Simulation summary

compound	symmetry	system	functional	remark	result
Rb2CdZn2O4	C2/m	-	r2SCAN	-	electron occupation of the 2p subshell per oxygen atom 5.3; occupied O 2p band center relative to the valence band maximum -2.23 eV
ZrTa3N6	P2_1/m	-	r2SCAN	-	average interband contribution to Im(ε) in the 800–2500 nm range 9.5
W2SeTe3	-	point defect Mo(W) (next to 2 Se and 4 Te) in a sheet, substituted fraction x = 1/12	TM	doubtful	electron affinity χ 3.86 eV
NbRuRhPt	Pmmm	-	r2SCAN	-	absorption cross section per particle volume (C_abs/V) for a small sphere immersed in water, 400 to 700 nm 6.5 μm²/μm³; absorption cross section per particle volume (C_abs/V) for a small sphere immersed in water, 700 to 1350 nm 2.6 μm²/μm³
LaCo4Zn8	I4/mmm	-	r2SCAN + spin-orbit coupling	-	mL(Co) with spins along the c direction 0.076 μB; orbital moment per Co atom (M ∥ a) 0.069 μB
Pb3ZnSe3Te	R3m	-	PBEsol	doubtful: this method may have relaxed the cell to another structure than the given one	min. optical phonon freq. at Γ (imag. as negative) 32.77 cm⁻¹
Mg2BrCl3	R-3m	point defect Cl(i), Δμ at the growth limit of lowest defect ΔHf	r2SCAN+rVV10 with HSE06 band edges	-	ΔHf (EF = E_VBM + Eg/2) 3.11 eV
RbTi2Cl7	P2_1/m	-	r2SCAN+U+rVV10	-	electron effective mass along c 5.4 m_0
Pr2GeI2	P-3m1	-	r2SCAN+rVV10 shifted to the HSE06 gap	-	long-wavelength refractive index 3.68; ε_inf 13.6; refractive index n (λ = 589 nm) 2.09; birefringence in the long-wavelength limit 1.135; refractive-index anisotropy at 589 nm 1.251; direct absorption onset at α = 1 μm⁻¹ 0.68 eV
Ti3SnO	Pm-3m	-	r2SCAN	-	magnetisation μ0M 0.52 T; spin polarization at the Fermi level -9 %
CsHoSiS4	P2_12_12_1	-	r2SCAN+rVV10 and r2SCAN	signs depend on the cell's orientation	piezoelectric stress coefficient e14 0.00 C/m²; piezoelectric stress coefficient e25 0.02 C/m²; piezoelectric stress coefficient e36 -0.04 C/m²
K2Mn(SO4)F3	Pbcn	-	r2SCAN+U	has imaginary modes	min. phonon freq. (imag. as negative) -35 cm⁻¹; max. phonon frequency 1253 cm⁻¹; highest longitudinal-optic mode frequency at the Brillouin zone centre 1253 cm⁻¹
Ga3AsS3	Cm	-	r2SCAN + spin-orbit coupling	-	undoped conductivity σ divided by scattering time τ at 900 K 0.0041 ×10¹⁸ per Ω m s
Ca2LaCu6	P6/mmm	-	r2SCAN	-	absorption cross section per particle volume (C_abs/V) for a small sphere immersed in water, 400 to 700 nm 26 μm²/μm³; absorption cross section per particle volume (C_abs/V) for a small sphere immersed in water, 700 to 1350 nm 5.6 μm²/μm³
YbCl2 (ytterbium(II) chloride)	Pbca	-	PBE0	-	calculated Eg 4.14 eV
amorphous Si84Al10P6 oxide	-	-	r2SCAN+rVV10	a learned potential made the glass; the cells have voids; this method failed its lab check; its conductivities tend to be low	Allen-Feldman thermal conductivity at 100 K 0.439 W/m·K; Allen-Feldman thermal conductivity at 150 K 0.611 W/m·K; Allen-Feldman thermal conductivity at 200 K 0.732 W/m·K; Allen-Feldman thermal conductivity at 250 K 0.820 W/m·K; Allen-Feldman thermal conductivity at 400 K 0.979 W/m·K; Allen-Feldman thermal conductivity at 500 K 1.04 W/m·K
Cu4TeSe5	I4/m	-	MACE-MPA-0 (machine-learned potential)	-	E_f -0.02 eV atom⁻¹
La3GaO6	Cmc21	at 300 K	r2SCAN	-	upper cut-off frequency enclosing 50% of the integrated spectral thermal conductivity κ(ω) for 100 nm grains 56 cm⁻¹; upper cut-off frequency enclosing 90% of the integrated spectral thermal conductivity κ(ω) for 100 nm grains 183 cm⁻¹
SbAsTe3	C2/m	-	r2SCAN+rVV10	-	convex hull distance ΔE_hull 16 meV per atom; E_coh 2.73 eV atom⁻¹; volumetric mass density 6.12 g/cm3; spin-orbit-corrected formation energy per atom -0.044 eV atom⁻¹
monoclinic Nb6C5	C2/m	-	r2SCAN	-	plasma frequency 3.7 eV; r.m.s. band velocity at the Fermi level 0.42 ×10⁶ m/s; ħω_ln 33 meV; λ-weighted rms phonon frequency √⟨ω²⟩ 46 meV; λ⟨(ħω)²⟩ 1100 meV²; phonon energy at 50% of the integrated e-ph coupling strength λ 28 meV
Ra2InO3F	P4/nmm	-	r2SCAN	-	convex hull distance ΔE_hull 0.0 meV per atom; E_coh 4.82 eV atom⁻¹; volumetric mass density 8.19 g/cm3; spin-orbit-corrected formation energy per atom -2.709 eV atom⁻¹
Pt2AuIn	P4/mmm	-	PBEsol	-	volumetric mass density 17.71 g/cm3; mean nearest-neighbour (NN) spacing 2.835 Å; length of lattice vector a 4.099 Å; c 3.917 Å; mean Pt-site bond distance (CN = 12) 2.856 Å
Al2Se3 (aluminum selenide)	Cc	-	r2SCAN+rVV10	-	mean Bader charge on aluminum atoms 2.21 e; mean Bader charge on selenium atoms -1.48 e
GdTaO4(010) on top of LuTaO4(010)	-	-	r2SCAN+rVV10	-	ideal work of separation 2.11 J/m2; shortest nearest-neighbor distance across the interface 2.29 Å; interface dipole (ID) -0.376 eV
InAl2Sb3	Cc	holes	r2SCAN + spin-orbit coupling	The undoped crystal's own electrons and holes change the coefficient by 10 μV/K or more up to 10¹⁸ per cm³ at 900 K, and the second set's often at heavier doping and lower temperature too. Those values hang on the gap, and on giving electrons and holes the same relaxation time. r2SCAN usually makes a gap too narrow. HSE06 gives these bands a gap of 1.39 eV	maximum PF/τ at 600 K with a Seebeck coefficient of at least 100 μV/K in magnitude 16 ×10¹⁰ W/(m K² s)
YCoP	P63/mmc	-	r2SCAN	-	Im ε_inter at ħω = 0.5 eV 35; Im ε_inter at ħω = 0.75 eV 53; Im ε_inter at ħω = 1 eV 24; Im ε_inter at ħω = 1.25 eV 21; Im ε_inter at ħω = 1.5 eV 20; Im ε_inter at ħω = 2 eV 11
Fr3Cu2Cl6	I4/mmm	-	r2SCAN+rVV10	-	electron occupation of the 3d subshell per copper atom 9.6; barycentre of the filled part of the Cu 3d band referenced to the Fermi energy -1.55 eV; electron occupation of the 3p subshell per chlorine atom 5.7; barycentre of the filled part of the Cl 3p band referenced to the Fermi energy -2.78 eV
CoNiSi4	P4/mmm	-	r2SCAN	-	centroid of the Co-projected phonon DOS 264 cm⁻¹; centroid of the Ni-projected phonon DOS 239 cm⁻¹; centroid of the Si-projected phonon DOS 327 cm⁻¹
HgSn3SbAs	P2_1/m	-	r2SCAN+rVV10	-	shear modulus 20.6 GPa; E-modulus 54.8 GPa; negative ratio of transverse to axial strain 0.33; volumetric mass density 7.90 g/cm3; B 53.8 GPa; Ranganathan–Ostoja-Starzewski anisotropy index 3.0
Li3Co4O8	R-3m	-	r2SCAN+U	-	me* 11.00 m_0
VBr3	C2/c	-	r2SCAN+U+rVV10	-	largest local spin moment inside an integration sphere 1.79 μB
SrMnIrSi2	I-4m2	-	r2SCAN	metallic, and in good metals electrons carry most of the heat	ratio of bulk modulus to shear modulus 1.23; vl 4.95 km/s; shear sound velocity 3.09 km/s; Debye sound velocity vD 3.40 km/s; Debye temperature θD 388 K; κL,min 0.91 W/m·K